Calculated properties

| Formula | Space group | System | Method | Atomic volume [Å^3/atom] |
|---|---|---|---|---|
| TiSi3C4 | P-4m2 | ε_biax = -2% in the (001) plane | DFT-PBE | 10.9 |
| Li4Ru | I4/mmm | - | DFT (r2SCAN) | 14.1 |